DFT results

compound, space group, case, method, remark, result
Hf5Ti5Si6, Amm2, -, r²SCAN, -, maximum ρλ over the transport axes 30.3 ×10⁻¹⁶ Ω m²
UOs2, P63/mmc, -, r²SCAN, -, magnitude of the U spin magnetic moment with spin-orbit coupling 1.56 Bohr magnetons; magnitude of the Os spin magnetic moment with spin-orbit coupling 0.14 Bohr magnetons; total m_s (with SOC) 1.53 μB per formula unit
cubic CsF(110)/orthorhombic AlInN2(100) [wurtzite (11-20)], -, -, r2SCAN+rVV10, -, ideal work of separation (W_sep) 1.04 J/m²; smallest cross-interface atomic separation 1.75 Å; interface dipole (ID) -3.78 eV
OsAl2, I4/mmm, -, r²SCAN, -, total magnetic moment per atom 0.00 Bohr magnetons per atom
Al4 Ga2 La1 Pt1, P4/mmm, -, r²SCAN, "metallic, and in good metals electrons carry most of the heat", B/G ratio 1.60; longitudinal wave velocity 5.39 km/s; shear sound velocity 3.15 km/s; v_m 3.49 km/s; Debye temperature (Θ_D) 391 K; minimum lattice thermal conductivity κ_min 0.92 W m-1 K-1
VO(PO4), P4/n, holes, r2SCAN + SOC, -, (PF/τ)_max (300 K) 7.3 ×10¹⁰ W/(m K² s); (PF/τ)_max (600 K) 21 ×10¹⁰ W/(m K² s); (PF/τ)_max (900 K) 34 ×10¹⁰ W/(m K² s)
SrAgAs, P63/mmc, "(0001) surface, ending in half a plane of Sr over AgAs, from the bulk band edges", HSE06, "The ionisation energy lies outside the usual range, so it may be wrong", E_vac − E_VBM 1.27 eV
Ba2CoGe, R3m, -, r²SCAN, -, density of electronic states g(E) within roughly 0.4 eV on either side of the Fermi level 1.113 states/eV per atom
Al4 As1 In1 N4, R3m, -, PET-OMat-S (machine-learned potential), -, Voigt–Reuss–Hill shear modulus 61.66 GPa; Hill-averaged Young's modulus 159.3 GPa; elastic tensor component C11 201.9 GPa; elastic tensor component C12 75.00 GPa; elastic tensor component C13 82.92 GPa; elastic tensor component C33 277.5 GPa
Pd1 Pt1 Sr1 Zn1, R3m, -, PBEsol, -, lowest zone-centre optic mode frequency (negative when imaginary) 74.78 cm⁻¹
Ir2 Pt1, Pnma, -, HSE06, -, total magnetic moment per atom 0.00 Bohr magnetons per atom
Ag2 Be1 Se4 Sn1, I-4, "Be-on-Sn antisite, under the most favorable growth conditions for the defect", r2SCAN+rVV10 with HSE06 band edges, further charges may be stable, charge-state -2 formation energy (E_F at the VB maximum) 2.66 eV
Al1 I4 Li1, I-4, -, PET-OMAD-S+D3(BJ) (machine-learned potential), -, lowest zone-centre optic mode frequency (negative when imaginary) 39.10 cm⁻¹
Pd4Te, P-421c, "(001) surface, 5.7 Å film", rVV10, doubtful: it includes the strain energy of another functional's geometry, surface energy σ 1.18 J/m²
Eu1 F6 Rh1, Fm-3m, -, r²SCAN, -, hole effective density of states (Nv) at 300 K 2.9e+21 cm^-3; E(VB) − E(VB−1) in the spin channel of the valence-band maximum 0.00 eV; splitting between the highest spin-up and highest spin-down valence states 0.12 eV
Ga2 Ru1, Fddd, (001)-plane biaxial strain: +1%, r²SCAN, -, elastic strain energy 2.379 meV per atom; average in-plane stress (tensile positive) 2.901 GPa